Computed values

Au₂O₂Se (space group I4/mmm) was studied in MACE-MPA-0 (machine-learned potential), where its unit cell volume (Z = 2) equals 138.9 Å³. Within SevenNet-l3i5 (machine-learned potential), Ga₄N (space group Pm3̄m) is found to have a conventional cell volume (5 atoms) of 76.32 Å³. TaV₃B₄ (space group Cm) was studied in r²SCAN, where its volume of the conventional unit cell equals 154.1 Å³, its number of formula units Z equals 2 and its volume per atom equals 9.629 Å³. Within r²SCAN+D3(BJ), SiSn (space group P-6m2) is found to have a unit cell volume of 107.1 Å³, a number of atoms in the cell of 4 and a volume per atom of 26.78 Å³. Within GGA-PBEsol, LaTi2AlC (space group P4/mmm) is found to have a unit cell volume (Z = 1) of 92.03 Å³. Within r²SCAN, Pb₂CuUS₅ (space group Cmc2₁) is found to have a unit cell volume of 860.8 Å³, a number of atoms in the cell of 36 and a volume per atom of 23.91 Å³. NbReSi (space group P-62m) was studied in r²SCAN, where its cell volume (9 atoms) equals 133.7 Å³. Within AM05, InAgO (space group P4/mmm) is found to have a unit cell volume of 51.31 Å³, a number of formula units Z of 1 and a volume per atom of 17.10 Å³. Li3TaNb2O9 (space group Cm) was studied in GGA-PBEsol, where its unit cell volume (30 atoms) equals 368.1 Å³ and its volume per atom equals 12.27 Å³. Within r²SCAN, Tl₆WO₁₂ (space group R3̄) is found to have a volume of the conventional unit cell (hexagonal axes, 57 atoms) of 776.9 Å³. Within r²SCAN, CaMg₂Au₄Ga (space group R3̄m) is found to have a conventional cell volume (hexagonal axes, Z = 3) of 466.6 Å³ and a volume per atom of 19.44 Å³. Within r²SCAN, CaAl2Se4 (space group I422) is found to have a unit-cell volume (Z = 2) of 355.3 Å³. Within HSE, MnRuNiAl (space group F4̄3m) is found to have a unit cell volume (16 atoms) of 207.5 Å³. CaZn₅O₆ (space group P31m) was studied in GGA-PBE, where its cell volume V (12 atoms) equals 158.1 Å³. Within PBE+D3(BJ), CuAl₃ (space group Pm3̄m) is found to have a unit cell volume (Z = 1) of 58.19 Å³. MoO3-II (space group P21/m) was studied in r²SCAN+rVV10, where its cell volume V equals 98.40 Å³ and its number of formula units Z equals 2. Within r²SCAN, LiSi₂P₃ (space group Imm2) is found to have a unit cell volume of 227.6 Å³ and a number of formula units Z of 2. BaRu₂Ga₉ (space group P6/mmm) was studied in r²SCAN, where its volume of the unit cell equals 227.5 Å³ and its number of atoms in the cell equals 12. WC-type MoP was studied in r²SCAN, where its volume of the unit cell (2 atoms) equals 28.96 Å³. Within r²SCAN+rVV10, HfAs₂ (space group Pnma) is found to have a cell volume V of 223.3 Å³ and a number of atoms in the cell of 12. AlInGa₂S₄Se₂ (space group P1) was studied in r²SCAN, where its unit cell volume equals 241.0 Å³ and its number of formula units Z equals 1. Within r²SCAN, Rb4ZnCdSiSn (space group Cm) is found to have a volume of the unit cell of 611.8 Å³, a number of formula units Z of 2 and a volume per atom of 38.24 Å³. CuGa₃P₂Se₂ (space group C2) was studied in r²SCAN, where its unit cell volume equals 337.0 Å³, its number of formula units Z equals 2 and its volume per atom equals 21.06 Å³. Ni₃Ga₄ (space group C2/m) was studied in GGA-PBE, where its unit cell volume equals 207.2 Å³ and its number of atoms in the cell equals 14. ReVS₃Se (space group P3m1) was studied in r²SCAN+rVV10, where its volume of the conventional unit cell (6 atoms) equals 105.5 Å³. Within r²SCAN, Sr5GeP2 (space group Pna21) is found to have a conventional cell volume of 1014 Å³, a number of formula units Z of 4 and a volume per atom of 31.70 Å³. Within r²SCAN, Ba₄UN₄ (space group C2) is found to have a unit cell volume of 455.2 Å³ and a number of atoms in the cell of 18. Within HISS+SOC, MgIn2ZnF6 (space group Fm-3m) is found to have a unit-cell volume (40 atoms) of 554.2 Å³. Within MACE-MPA-0 (machine-learned potential), CsRuO₃ (space group R3̄m) is found to have a cell volume V (hexagonal axes) of 537.3 Å³ and a number of formula units Z of 6. Within GFN1-xTB (tight binding), Ga2AsP (space group P3m1) is found to have a unit-cell volume of 278.4 Å³ and a number of formula units Z of 3. Within r²SCAN, Zn2NCl (space group Pna21) is found to have a unit-cell volume of 269.8 Å³ and a number of atoms in the cell of 16. BaTaO₃ (space group Pm3̄m) was studied in r²SCAN, where its conventional cell volume equals 68.69 Å³ and its number of formula units Z equals 1.